DFT results

HSE06 hybrid DFT gives Al2Po3 in Imm2 a calculated min. direct gap of 0.73 eV, a calculated fundamental gap including spin–orbit effects of 0.27 eV and a calculated minimum vertical band gap in the presence of SOC of 0.27 eV.
HSE06 hybrid DFT predicts that cubic perovskite cesium calcium chloride has a calculated min. direct gap of 7.07 eV and a calculated fundamental gap including spin–orbit effects of 6.83 eV.
r2SCAN+U gives Mg4Mo2O9 in C2/c a calculated min. direct gap of 1.51 eV.
HSE06 hybrid DFT predicts that YMoN3 in C2/c has a calculated min. direct gap of 3.24 eV.
HSE06 hybrid DFT predicts that K2Zn2O3 in P2_1/c has a calculated min. direct gap of 3.15 eV and a calculated fundamental gap including spin–orbit effects of 3.15 eV.
r2SCAN0 predicts that zircon-type ZrSiO4 (r²SCAN-relaxed geometry) has a calculated min. direct gap of 7.91 eV.
HSE06 hybrid DFT predicts that Ba3AlBi3 in Cmce has a calculated min. direct gap of 0.76 eV and a calculated fundamental gap including spin–orbit effects of 0.20 eV.
HSE06 hybrid DFT gives Mg2Zr5O12 in P-1 a calculated min. direct gap of 5.72 eV.